DFT results

We ran PET-OMAD-S (machine-learned potential) on TaSi₅CGe₅ in P3m1 and found that its bulk elastic modulus is 84 GPa.